Compound, Symmetry, System, Theory, S at carrier concentration 1e+18 cm⁻³ and T = 300 K [μV/K], S at carrier concentration 1e+19 cm⁻³ and T = 300 K [μV/K], S at carrier concentration 1e+20 cm⁻³ and T = 300 K [μV/K]
BaSb, P-62m, holes, HSE06 with spin–orbit coupling, 420, 229, 80